formula	symmetry	theory	result
RuOF3	P2_12_12_1	r2SCAN	magnetic moment 0.00 μB per formula unit
K3FeOs2O9	P-3m1	r²SCAN+U	magnetic moment per formula unit 0.00 μB
AuIrTe4	P2/m	r²SCANh	total magnetic moment per formula unit 0.00 μB
silver metatitanate	Cmc2_1	r2SCAN	net magnetic moment 0.00 μB per formula unit